PbC (R3̄m) was studied in DFT (LDA), where its conventional cell volume (hexagonal axes) equals 243.0 Å³ and its number of atoms in the cell equals 12.

Within r2SCAN+SOC, Au₂ZnGeTe₄ (I4̄) is found to have a conventional cell volume of 477.0 Å³ and a number of formula units Z of 2.

yttrium tantalate (YTaO₄) (C2/m) was studied in DFT-PBEsol, where its conventional cell volume equals 362.7 Å³ and its number of atoms in the cell equals 24.

CdGa₂SiAs₄ (I4̄2m) was studied in DFT (r2SCAN), where its conventional cell volume (Z = 2) equals 373.9 Å³ and its volume per atom equals 23.37 Å³.

Within DFT-PBEsol, YLuAl₂O₆ (I4̄2m) is found to have a conventional cell volume (Z = 2) of 198.9 Å³ and a volume per atom of 9.946 Å³.

Within DFT (r2SCAN), BiAuO₂ (P2₁/m) is found to have a conventional cell volume of 140.2 Å³ and a number of formula units Z of 2.

Within r2SCAN+rVV10, LiSrGaN2 (P2/m) is found to have a conventional cell volume of 128.2 Å³ and a number of atoms in the cell of 10.

Mg₃Zn₄Si₂ (P6̄2m) was studied in hybrid DFT (HSE06), where its conventional cell volume equals 154.0 Å³, its number of atoms in the cell equals 9 and its volume per atom equals 17.11 Å³.

tetragonal LaVO4 (I41/amd) was studied in vdW-DF-cx, where its conventional cell volume (24 atoms) equals 365.1 Å³ and its volume per atom equals 15.21 Å³.

Rh4PdPt2 (R-3m) was studied in DFT (r2SCAN), where its conventional cell volume (hexagonal axes) equals 301.6 Å³ and its number of atoms in the cell equals 21.

SrMo₆S₈ (R3̄) was studied in DFT (r2SCAN), where its conventional cell volume (hexagonal axes) equals 873.5 Å³, its number of formula units Z equals 3 and its volume per atom equals 19.41 Å³.

LiTaRuGe (F4̄3m) was studied in DFT (r2SCAN), where its conventional cell volume (16 atoms) equals 225.1 Å³ and its volume per atom equals 14.07 Å³.

Within DFT-PBEsol, Ti₆CoCu₅ (C2/m) is found to have a conventional cell volume of 329.6 Å³ and a number of atoms in the cell of 24.

Within r2SCAN+rVV10, RbYTe₂ (P6₃/mmc) is found to have a conventional cell volume (Z = 2) of 295.5 Å³ and a volume per atom of 36.94 Å³.

Rb₄Ce₃BiS₈ (R3̄m) was studied in r2SCAN+rVV10, where its conventional cell volume (hexagonal axes) equals 1406 Å³, its number of formula units Z equals 3 and its volume per atom equals 29.30 Å³.

MnGa₄ (Im3̄m) was studied in DFT-PBEsol, where its conventional cell volume (Z = 2) equals 169.6 Å³.

Within PET-MAD-S 1.6 (machine-learned potential), MgY₃Sn₂ (P4/mmm) is found to have a conventional cell volume of 162.4 Å³ and a number of atoms in the cell of 6.

Within PET-OMAD-S (machine-learned potential), scandium tantalate (ScTaO₄) (I4̄m2) is found to have a conventional cell volume (Z = 2) of 156.9 Å³ and a volume per atom of 13.08 Å³.

TaAg₃ (Fm3̄m) was studied in mBEEF, where its conventional cell volume (Z = 4) equals 269.4 Å³ and its volume per atom equals 16.84 Å³.

scheelite-type calcium molybdate (I4₁/a) was studied in DFT (LDA), where its conventional cell volume equals 291.5 Å³ and its number of atoms in the cell equals 24.

Within SevenNet-l3i5 (machine-learned potential), FeTi2S4 (Fd-3m) (remark: not the ground state) is found to have a conventional cell volume (56 atoms) of 1002 Å³ and a volume per atom of 17.89 Å³.

CoBiTe (Pmn21) was studied in DFT (LDA), where its conventional cell volume equals 129.0 Å³ and its number of atoms in the cell equals 6.

CsRbSrH₄ (Cmcm) was studied in AM05, where its conventional cell volume (Z = 4) equals 712.6 Å³.

Within r2SCAN+U, Mo₂O₂(PO₄)(P₂O₇) (P1̄) is found to have a conventional cell volume (36 atoms) of 522.7 Å³ and a volume per atom of 14.52 Å³.